First-principles data

1. Cr₂HfVN₄ (space group R3m, rhombohedral): SevenNet-l3i5 (machine-learned potential) (remark: without LO-TO splitting) top optical phonon 670 cm-1
2. CH₃Cl (space group P2₁/c, monoclinic), P = 2 GPa: r2SCAN+D3(BJ) (remark: without LO-TO splitting) top optical phonon 3209 cm-1
3. Y₃Ge₅ (space group Fdd2, orthorhombic): r2SCAN meta-GGA (remark: without LO-TO splitting) top optical phonon 222 cm-1
4. Ti₄IrZn₃ (space group Pmmm, orthorhombic): r2SCAN meta-GGA (remark: doubtful: it relaxed to a cell whose proportions differ from the given one's by over 8%; without LO-TO splitting) top optical phonon 314 cm-1
5. BeScAlSe₄ (space group I4̄, tetragonal): DFT (PBEsol) (remark: without LO-TO splitting) top optical phonon 473 cm-1
6. cobalt monoboride (CoB) (space group Pnma, orthorhombic), -1.6% equibiaxial strain in (001): HISS (remark: without LO-TO splitting) top optical phonon 783 cm-1
7. ordered Cd₀.₇₅Hg₀.₂₅Te (space group R3m, rhombohedral), uniaxial [11̄00] strain of +1.5%: DFT (PBEsol) (remark: doubtful: differences from other cells or methods may come from unequal k-meshes, smearings or other settings; without LO-TO splitting) top optical phonon 154 cm-1
8. RuPtNiAl (space group F4̄3m, cubic): MACE-MPA-0 (machine-learned potential) (remark: without LO-TO splitting) top optical phonon 241 cm-1
9. EuFe2P2 (space group I4/mmm): r2SCAN meta-GGA (remark: without LO-TO splitting) top optical phonon 371 cm-1
10. NaMnBi (space group P4/nmm, tetragonal): r2SCAN+rVV10 (remark: without LO-TO splitting) top optical phonon 198 cm-1
11. Ba3Co2RuO9 (space group Cm): r2SCAN+U (remark: without LO-TO splitting) top optical phonon 721 cm-1
12. Ru₂AgCu₃ (space group Amm2, orthorhombic), P = 1.5 GPa: DFT (PBEsol) (remark: without LO-TO splitting) top optical phonon 242 cm-1
13. KCo₂P₂ (space group I4/mmm, tetragonal): HSE06 hybrid DFT (remark: without LO-TO splitting) top optical phonon 416 cm-1
14. CuPtF6 (space group P-1): r2SCAN meta-GGA (remark: without LO-TO splitting) top optical phonon 627 cm-1
15. BiAlIrO6 (space group P-31c): r2SCAN meta-GGA (remark: without LO-TO splitting) top optical phonon 699 cm-1
16. SnPbGe₃Si₃ (space group Pm, monoclinic), +0.8% equibiaxial strain in (001): r2SCAN meta-GGA (remark: without LO-TO splitting) top optical phonon 357 cm-1